Calculated properties

TiV₂MoO₁₀ (P4), neutral copper in an interstitial position, 28-atom cell / r²SCAN / maximum atomic displacement in the host lattice: 0.226 Å
CsAuSe₂ (Cmcm) / r²SCAN+rVV10 / shortest Au–Se bond length: 2.47 Å / shortest Cs–Se bond length: 3.62 Å
R3̄m strontium cyanamide (112̄0)/I4̄2d CuBS₂ (101) stack / r²SCAN+rVV10 / ideal work of separation: 0.900 J m⁻² / shortest interfacial contact distance: 1.87 Å / interface dipole potential: -1.72 eV
ThRu₂SiC (Cmcm) / r²SCAN / colour parameter L*: 76 / colour parameter a*: 0.00 / b* value: -1 / chroma C*: 1
Ba₃Si₂B₆O₁₆ (P1̄), Ba 3d5/2 core-level photoemission / HSE06 / E_B measured from E_VBM: 773.23 eV
Na₂PoCl₆ (Pnnm) / r²SCAN+rVV10 / Po 6p orbital occupancy per atom: 2.4 / Cl 3p orbital occupancy per atom: 5.5 / occupied Cl 3p band centre relative to the VBM: -1.25 eV
ThTe2 (P4212) / r²SCAN+rVV10 / mean atomic volume: 33.4 Å³/atom
LiPuO₂ (P2₁/c) / r²SCAN+U / average Bader charge of Li: 0.88 e / average Bader charge of Pu: 2.04 e / average Bader charge of O: -1.46 e
ScCrNi4 (F-43m) / r²SCAN / mean Bader basin volume V_Bader of Sc: 10.2 Å^3 / mean Bader basin volume V_Bader of Cr: 12.8 Å^3 / mean Bader basin volume V_Bader of Ni: 13.4 Å^3
ZnSnSiO₅ (C2/c) / PBEsol / calculated band gap: 2.54 eV
Rb₂NaMnF₆, thin (100)-oriented layer, about 12 Å thick / HSE12 / net magnetization: 0.40 μB/atom
Hf₃Au₄Si₂ (P6̄2m) / r²SCAN / density of states at the Fermi energy: 0.33 per eV per atom
K₂LiIrCl₆ (P3̄m1) / r²SCAN / r²SCAN energy gap without spin-orbit interaction: 2.23 eV
AgPN₂ (I4̄2d), temperature: 300 / derived from AMSET without the carriers' screening of phonons (r²SCAN's bands fitted to HSE06's, with spin-orbit coupling), and from the phonons' Boltzmann equation (r²SCAN+rVV10) / peak p-type ZT at 900 K with the lattice thermal conductivity scaled from 300 K: 0.206
SrPt₃Rh₄O₁₂ (Im3̄) / r²SCAN / Curie temp.: 63 K / T_MFA: 75 K / Weiss constant θ: 75 K / width of the magnon spectrum: 93 meV
InAlO2 (R-3m) / r²SCAN / colour parameter L*: 63 / colour parameter a*: 2 / b* value: -9 / chroma C*: 9